Calculated properties

Compound  Space group  Method  Electronic part of the relative permittivity at the r²SCAN level
Cs4Sr4(AsO3)3(BO3)  R3, No. 146  DFT (r2SCAN)  2.80
SrPtO3  Cmcm  DFT (r2SCAN)  6.58